DFT results

compound & symmetry & case & theory & remark & result \\
\hline
TiV₂Se₄ & Fdd2 & - & r2SCAN meta-GGA & - & distance between the nearest titanium and selenium atoms 2.46 angstrom; distance between the nearest vanadium and selenium atoms 2.54 angstrom \\
YCuS2 & Pnma & F on S's site, site 4c at 0.3 0.25 0.26, in the growth that favours it most & r2SCAN with HSE06 band edges & further charges may be stable & formation energy (charge +1, Fermi level at VBM) 0.12 eV; formation energy (charge -1, Fermi level at VBM) 4.82 eV \\
PdZn₈ & I4/mmm & - & r2SCAN meta-GGA & - & imaginary part of the interband dielectric function at 0.5 eV 46; imaginary part of the interband dielectric function at 0.75 eV 57; imaginary part of the interband dielectric function at 1 eV 57; imaginary part of the interband dielectric function at 1.25 eV 42; imaginary part of the interband dielectric function at 1.5 eV 34; imaginary part of the interband dielectric function at 2 eV 21 \\
PbIn₂Br₂Cl₂ & C2/m & - & r2SCAN+rVV10 shifted to the HSE06 gap & - & long-wavelength refractive index 2.28; ε∞ 5.21; n(589 nm) 2.48; birefringence in the long-wavelength limit 0.218; birefringence Δn at 589 nm 0.317; direct absorption onset at α = 1 μm⁻¹ 2.44 eV \\
HfNbGa₂ & Amm2 & - & r2SCAN meta-GGA & - & elastic modulus c11 258 GPa; elastic modulus c12 118 GPa; elastic modulus c13 81.1 GPa; elastic modulus c22 174 GPa; elastic modulus c23 130 GPa; elastic modulus c33 264 GPa \\
MnRh₂Te₂Se₂ & C2/m & - & r2SCAN meta-GGA & - & density of states at the Fermi level with spin-orbit coupling 0.08 per eV per atom \\
MgNiCo₃O₈ & R-3m & - & HSE06 hybrid DFT & - & maximum absolute site-projected moment within Ni spheres 1.69 μ_B; maximum absolute site-projected moment within Co spheres 1.06 μ_B; maximum absolute site-projected moment within O spheres 0.13 μ_B \\
K₂Ca₆Si₄O₁₅ & P2/c & missing K atom & DD-RSH-CAM & further charges may be stable & (0/-1) level relative to the valence band maximum 2.34 eV; (0/-1) level's depth below the conduction band minimum 6.42 eV \\